First-principles data

compound & space group & case & lab value & method & remark & result \\
\hline
SrBe2PAs & I4mm & - & - & PET-OMAD-S (machine-learned potential) & - & entropy at 298.15 K 131.60 J/(mol K) \\
Ti4Ru7Sb6 (titanium ruthenium antimonide) & Im-3m & - & - & r2SCAN & - & E_hull 294 meV/atom; cohesive energy Ec 4.88 eV atom⁻¹; N(EF) 0.62 per eV per atom; γ_bare 24.8 mJ/(mol K²); mass per unit volume 9.22 g/cm^3; ΔHf (incl. SOC) -0.284 eV atom⁻¹ \\
K2Th2PuTe6 (potassium thorium plutonium telluride) & C2/m & - & - & r²SCAN+rVV10 & - & E_hull 44 meV/atom; cohesive energy Ec 4.45 eV atom⁻¹; N(EF) 0.48 per eV per atom; γ_bare 12.4 mJ/(mol K²); mass per unit volume 5.90 g/cm^3; ΔHf (incl. SOC) -1.406 eV atom⁻¹ \\
TaNbFe4Pt2 intermetallic & P4/mmm & 1 + 1 superlattice & - & PBEsol+DMFT & - & electronic specific heat coefficient Cel/T 58.224 mJ/(mol K²) \\
Ba2Cu5Al5 intermetallic & Amm2 & - & - & r2SCAN & - & E_hull 21 meV/atom; cohesive energy Ec 3.73 eV atom⁻¹; N(EF) 0.31 per eV per atom; γ_bare 8.9 mJ/(mol K²); mass per unit volume 5.27 g/cm^3 \\
CaYIn2 intermetallic & P4/mmm & - & - & r2SCAN & - & E_hull 11 meV/atom; cohesive energy Ec 3.34 eV atom⁻¹; N(EF) 0.49 per eV per atom; γ_bare 4.60 mJ/(mol K²); mass per unit volume 5.47 g/cm^3 \\
Ta3NbCr8 intermetallic & P3m1 & - & - & r2SCAN & - & E_hull 97 meV/atom; cohesive energy Ec 4.76 eV atom⁻¹; N(EF) 0.79 per eV per atom; γ_bare 22.4 mJ/(mol K²); mass per unit volume 10.62 g/cm^3; ΔHf (incl. SOC) 0.090 eV atom⁻¹ \\
Zr4GaC2S & P-6m2 & - & - & r2SCAN & - & E_hull 21 meV/atom; cohesive energy Ec 6.67 eV atom⁻¹; N(EF) 0.24 per eV per atom; γ_bare 4.48 mJ/(mol K²); mass per unit volume 6.26 g/cm^3 \\
ScAu2Zn2Ga2 intermetallic & R-3m & - & - & r2SCAN & - & E_hull 26 meV/atom; cohesive energy Ec 3.21 eV atom⁻¹; N(EF) 0.28 per eV per atom; γ_bare 4.62 mJ/(mol K²); mass per unit volume 9.71 g/cm^3; ΔHf (incl. SOC) -0.447 eV atom⁻¹ \\
palladium monosilicide (PdSi) & Pm-3m & at 3 GPa & - & PBEsol+DMFT & - & electronic specific heat coefficient Cel/T 1.582 mJ/(mol K²) \\
Zr2FeNiSb2 (zirconium iron nickel antimonide) & I-42d & - & - & r2SCAN & - & vibrational entropy at 50 K 11.4 J/(mol K); vibrational entropy at 100 K 51.6 J/(mol K); vibrational entropy at 200 K 128.4 J/(mol K); vibrational entropy at 298 K 182.4 J/(mol K); vibrational entropy at 600 K 283.2 J/(mol K); vibrational entropy at 1000 K 358.8 J/(mol K) \\
Sc3NiCu2Al3 intermetallic & P-62m & - & - & r2SCAN & - & E_hull 0.0 meV/atom; cohesive energy Ec 4.48 eV atom⁻¹; N(EF) 0.52 per eV per atom; γ_bare 11.16 mJ/(mol K²); mass per unit volume 4.57 g/cm^3 \\
Ca2Fe6P5 & I4/mmm & - & - & r2SCAN & - & E_hull 44 meV/atom; cohesive energy Ec 4.39 eV atom⁻¹; N(EF) 0.35 per eV per atom; γ_bare 10.9 mJ/(mol K²); mass per unit volume 4.74 g/cm^3 \\
Ba5Au2Zn & I4/mcm & - & - & r2SCAN & - & E_hull 27 meV/atom; cohesive energy Ec 2.75 eV atom⁻¹; N(EF) 0.81 per eV per atom; γ_bare 15.28 mJ/(mol K²); mass per unit volume 5.98 g/cm^3; ΔHf (incl. SOC) -0.445 eV atom⁻¹ \\
BaCu9Si4 (barium copper silicide) & I4/mcm & - & - & r2SCAN & - & vibrational entropy at 50 K 29 J/(mol K); vibrational entropy at 100 K 123 J/(mol K); vibrational entropy at 200 K 298 J/(mol K); vibrational entropy at 298 K 423 J/(mol K); vibrational entropy at 600 K 657 J/(mol K); vibrational entropy at 1000 K 833 J/(mol K) \\
Nb2VSi6 (niobium vanadium silicide) & C222 & - & - & r2SCAN & - & E_hull 25 meV/atom; cohesive energy Ec 5.55 eV atom⁻¹; N(EF) 0.41 per eV per atom; γ_bare 8.55 mJ/(mol K²); mass per unit volume 5.37 g/cm^3 \\
Pb2NbTaO6 & P4/mmm & at 8 GPa & - & PBEsol+DMFT & - & electronic specific heat coefficient Cel/T 12.14 mJ/(mol K²) \\
Ca6Ag5 intermetallic & Immm & - & - & r2SCAN & - & E_hull 52 meV/atom; cohesive energy Ec 2.68 eV atom⁻¹; N(EF) 0.78 per eV per atom; γ_bare 20.1 mJ/(mol K²); mass per unit volume 4.34 g/cm^3 \\
VPdAu intermetallic & C2/c & - & - & PBEsol+DMFT & - & electronic specific heat coefficient Cel/T 9.216 mJ/(mol K²) \\
B3N3H3Br3 & Pnma & - & - & r²SCAN+rVV10 & - & vibrational entropy at 50 K 48 J/(mol K); vibrational entropy at 100 K 100 J/(mol K); vibrational entropy at 200 K 173 J/(mol K); vibrational entropy at 298 K 229 J/(mol K); vibrational entropy at 600 K 362 J/(mol K); vibrational entropy at 1000 K 485 J/(mol K) \\
Ag2GaAlO4 (silver gallium aluminum oxide) & I-4 & - & - & r2SCAN & - & vibrational entropy at 50 K 33.6 J/(mol K); vibrational entropy at 100 K 78.4 J/(mol K); vibrational entropy at 200 K 151.2 J/(mol K); vibrational entropy at 298 K 208.0 J/(mol K); vibrational entropy at 600 K 328.0 J/(mol K); vibrational entropy at 1000 K 424.8 J/(mol K) \\
Co85Hf15 glass & - & - & - & r2SCAN & a learned potential made the glass & phonon entropy Sph (T = 300 K) 3.88 k_B per atom; ZPVE 33.1 meV/atom \\
KMnUS3 (potassium manganese uranium sulfide) & Cmcm & - & - & r2SCAN & - & E_hull 13 meV/atom; cohesive energy Ec 4.65 eV atom⁻¹; N(EF) 0.19 per eV per atom; γ_bare 2.76 mJ/(mol K²); mass per unit volume 4.66 g/cm^3; ΔHf (incl. SOC) -1.571 eV atom⁻¹ \\
Ti2AlC MAX phase & - & - & Sommerfeld coefficient 4.6 mJ/(mol K²) (MAX phase, low-temperature heat capacity) & r²SCAN+DMFT at 600 K with a fixed double counting & - & DMFT magnetic-ion character of the band-edge states (lesser of the two edge values, 0 if there is no gap or a broad band defines it) 0.00 %; electronic heat capacity coefficient by DMFT 3.12 mJ/(mol K²) \\